First-principles data

With DFT (r2SCAN), we obtain for cubic bismuth orthogermanate (Bi4Ge3O12) (I-43d) a vibrational free energy (50 K) of 62 meV/atom, a vibrational free energy (100 K) of 59 meV/atom, a vibrational free energy (200 K) of 46 meV/atom, a vibrational free energy (298 K) of 25 meV/atom, a vibrational free energy (600 K) of -77 meV/atom and a vibrational free energy (1000 K) of -266 meV/atom. Calculations on orthorhombic GaFe3La2Ba4O12F2 (Pmma) (transition: Néel) with r²SCAN+U fit to orders, Monte Carlo yield a Néel temperature by the fit to orders of 269 K. Calculations on the La_Al defect in rhombohedral lanthanum aluminium oxide with r²SCAN with HSE06 band edges yield a unpaired electrons (charge +2) of 0.00, a unpaired electrons (charge +1) of 1 and a unpaired electrons (charge 0) of 0.00. Calculations on electrons in Lu3ScO6 (R-3) with HSE06 + spin-orbit coupling yield a highest power factor over relaxation time (300 K) of 2.7 ×10¹⁰ W/(m K² s), a highest power factor over relaxation time (600 K) of 7.5 ×10¹⁰ W/(m K² s) and a highest power factor over relaxation time (900 K) of 13 ×10¹⁰ W/(m K² s). Calculations on rhombohedral PbSnAlLiO6 (R3) with MACE-MPA-0 (machine-learned potential) yield a shear modulus (Hill average) of 70.10 GPa, a Young's modulus (Hill average) of 171.7 GPa, an elastic constant C11 of 233.0 GPa, an elastic constant C12 of 83.98 GPa, an elastic constant C13 of 42.11 GPa and an elastic constant C33 of 161.3 GPa. Calculations on tetragonal ZnCoMn2 (P4mm) with DFT (r2SCAN) yield a shear modulus of 68.8 GPa, a Young's modulus of 171 GPa, a Poisson ratio of 0.24, a density of 7.46 g/cm³, a hydrostatic bulk modulus of 109 GPa and a universal anisotropy index of 1.9. With r²SCAN+rVV10, we obtain for rhombohedral CeKPo2 (R-3m) an electrons per atom (filled shells, K 3p) of 6.0, a band centre from the valence band top (filled shells, K 3p) of -14.27 eV, an electrons per atom (filled shells, Ce 5d) of 1.7, a band centre from the valence band top (filled shells, Ce 5d) of -2.23 eV, an electrons per atom (filled shells, Ce 4f) of 1.2 and a band centre from the valence band top (filled shells, Ce 4f) of -0.12 eV. Calculations on tetragonal CrRe4Si3 (I4/mcm) with SG4 yield a computed band gap of 0.00 eV. With r²SCAN+rVV10, we obtain for V (110)/Y2SiO5 (001) (remark: this method failed a lab check: a work of adhesion's change between two substrates) a work of separation of 1.64 J/m², a work of adhesion (at most twice the metal's surface energy) of 1.64 J/m² and a contact angle of 116 degrees. With r²SCAN+rVV10, we obtain for CuAu(101) on Cu2O(111) (cuprite structure) (remark: this method failed a lab check: a work of adhesion's change between two substrates) a work of separation of 1.80 J/m² and a work of adhesion (at most twice the metal's surface energy) of 1.80 J/m². Calculations on orthorhombic holmium orthocobaltite with r²SCAN+U (remark: 4f levels left out) yield an energy above hull of 0.0 meV/atom and a density of 8.93 g/cm³. Calculations on monoclinic Pt3MoW (C2/m) with DFT (r2SCAN) yield a states at Fermi level with spin-orbit coupling of 0.64 per eV per atom.